{"compound": "rhombohedral Ga₂SSe", "space_group": "R3m", "system": "uniaxial [11̄00] strain of +1%, laterally clamped", "method": "HSE06+D3(BJ)", "calculated smallest valence-to-conduction band gap at the same k-point [eV]": 1.956, "elastic strain energy [meV atom⁻¹]": 0.803, "applied uniaxial stress (σ > 0 for tension) [GPa]": 1.151}
{"compound": "monoclinic TiP₂O₇ (titanium(IV) pyrophosphate)", "space_group": "Pc", "system": "gap: HSE06, wavelength: 589, thickness: 500", "method": "r2SCAN+rVV10 with independent particles and HSE06's gap, at long wavelengths", "static refractive index in the independent-particle approximation": 1.69, "zero-frequency birefringence at the independent-particle level": 0.151}
{"compound": "tetragonal GaNi₉Sb₂", "space_group": "P4/mmm", "method": "r2SCAN", "mean Ni Bader volume [Å3]": 11.3, "mean Ga Bader volume [Å3]": 11.3, "mean Sb Bader volume [Å3]": 15.9}
{"compound": "orthorhombic Al₄BaO₇", "space_group": "Pnma", "system": "Eu replacing Ba", "method": "r2SCAN with HSE06 band edges", "spectral width of the emission at room temperature (e⁻ capture, initial q = +1) [eV]": 0.63}
{"compound": "monoclinic AsFMgO₄Pb", "space_group": "C2/c", "method": "HSE06", "theoretical density [g/cc]": 6.027, "nearest-neighbor distance averaged over all atoms [Å]": 1.851, "lattice parameter along the a axis [Å]": 6.937, "unit cell dimension b [Å]": 9.265, "unit-cell parameter c [Å]": 7.272, "lattice parameter β (conventional cell) [deg]": 113.3}
{"compound": "orthorhombic NiPtRhTi", "space_group": "Pmmm", "method": "r2SCAN", "average interband contribution to Im(ε) in the 800–2500 nm range": 28}
{"compound": "C17H12BrNO", "space_group": "P-1", "method": "HSE06", "calculated smallest direct band-gap energy E_g,dir [eV]": 3.53, "calculated SOC-corrected band gap [eV]": 3.52}
{"compound": "cubic GeMnRuV", "space_group": "F4̄3m", "method": "r2SCAN", "reflectance (λ = 450 nm) [%]": 56, "reflectance (λ = 550 nm) [%]": 66, "reflectance (λ = 633 nm) [%]": 63, "reflectance (λ = 650 nm) [%]": 63}
{"compound": "orthorhombic Al₂CoGa", "space_group": "Cmcm", "method": "r2SCAN", "ΔH_f [eV/atom]": -0.23}
{"compound": "tetragonal B₃Cr₅", "space_group": "I4/mcm", "method": "r2SCAN", "Cr root mean square displacement (1D RMSD) at 0 K [Å]": 0.036, "B root mean square displacement (1D RMSD) at 0 K [Å]": 0.053}
{"compound": "tetragonal AgFeO₄", "space_group": "I4̄", "method": "PBEsol", "electronic density of states near the Fermi level (within about 0.2 eV) [states/eV per atom]": 0.550, "spin polarization near the Fermi level [%]": 79.89, "G_Hill [GPa]": 13.55, "aggregate Young's modulus Y (VRH) [GPa]": 32.37, "elastic stiffness constant C11 [GPa]": 67.35, "elastic stiffness constant C12 [GPa]": -15.53}
{"compound": "orthorhombic Hf₃In₂Nb", "space_group": "Cmmm", "method": "r2SCAN", "ΔH_f [eV/atom]": -0.21}
{"compound": "tetragonal Ag₄Y", "space_group": "I4/m", "method": "r2SCAN", "remark": "metallic, and in good metals electrons carry most of the heat", "bulk modulus divided by modulus of rigidity": 3.31, "P-wave velocity V_P [km s⁻¹]": 3.76, "transverse wave speed c_T [km s⁻¹]": 1.74, "mean sound velocity v_m [km s⁻¹]": 1.96, "Debye characteristic temperature [K]": 218, "minimum phonon thermal conductivity [W m⁻¹ K⁻¹]": 0.56}
{"compound": "monoclinic FFr₆H₅", "space_group": "C2/m", "method": "r2SCAN+rVV10", "distance to the convex hull [meV atom⁻¹]": 1, "theoretical density [g/cc]": 5.92, "formation energy per atom including spin-orbit coupling [eV/atom]": -0.664}
{"compound": "monoclinic CuSbTe", "space_group": "C2/c", "system": "cell parameters taken from AuSbTe", "method": "HSE06", "calculated smallest valence-to-conduction band gap at the same k-point [eV]": 0.748}
{"compound": "YTaPt2Sn2", "space_group": "I-42d", "system": "(112) surface", "method": "r2SCAN", "surface energy [J/m²]": 1.59}
{"compound": "NiCu4Zn3", "space_group": "C2/m", "method": "r2SCAN", "real relative permittivity (n² − k²) at 633 nm": -16, "imaginary part of the dielectric constant at a wavelength of 633 nm": 19}
{"compound": "rhombohedral K₄Np₃S₈V", "space_group": "R3̄m", "method": "r2SCAN+rVV10", "N(E_F) including spin-orbit coupling [per eV per atom]": 0.19}
{"compound": "trigonal F₆InRbZr", "space_group": "P3̄1c", "method": "r2SCAN", "4p orbital population per Rb atom (occupied states)": 6.0, "rubidium 4p band centre (filled states only, valence band top at zero) [eV]": -9.46, "5s orbital population per In atom (occupied states)": 1.8, "indium 5s band centre (filled states only, valence band top at zero) [eV]": -1.34, "5p orbital population per In atom (occupied states)": 0.4, "indium 5p band centre (filled states only, valence band top at zero) [eV]": -4.22}
{"compound": "orthorhombic Al₂Ca₃Ge₃", "space_group": "Pnma", "method": "r2SCAN", "Ca 3d partial density of states at the Fermi level per eV per Ca atom": 0.026, "Al 3p partial density of states at the Fermi level per eV per Al atom": 0.012, "Ge 4s partial density of states at the Fermi level per eV per Ge atom": 0.002, "Ge 4p partial density of states at the Fermi level per eV per Ge atom": 0.043}
{"compound": "orthorhombic CHCl₃ (trichloromethane)", "space_group": "Pnma", "method": "HSE06", "calculated E_gap [eV]": 6.23}
{"compound": "CaPdO3", "space_group": "Cmcm", "method": "r2SCAN", "lattice parameter along the a axis [Å]": 3.102, "unit cell dimension b [Å]": 9.844, "unit-cell parameter c [Å]": 7.384, "theoretical density [g/cc]": 5.730, "nearest-neighbor distance averaged over all atoms [Å]": 2.072, "mean separation ⟨d⟩ between calcium and its 8 closest neighbors [Å]": 2.427}
{"compound": "brannerite-type ZnV2O6", "space_group": "C2/m", "method": "r2SCAN", "average Zn vibrational frequency ω_av [cm^-1]": 143, "average V vibrational frequency ω_av [cm^-1]": 383, "average O vibrational frequency ω_av [cm^-1]": 445}
{"compound": "tetragonal Ag₄CeMg₂", "space_group": "I4/mmm", "method": "r2SCAN", "Fermi-level density of states [per eV per atom]": 0.57}